DFT results

## FeCo10B3 [No. 225]
r²SCAN results
volume: 9.9 Å3/atom

## MnTiF6 [No. 225]
r2SCAN+U results
energy above the convex hull: 5 meV/atom
calculated density: 2.87 g/cc
expt.: MnTiF6 (VF3 type, R-3c): density = 3.09 g/cm³ (powder, X-ray density)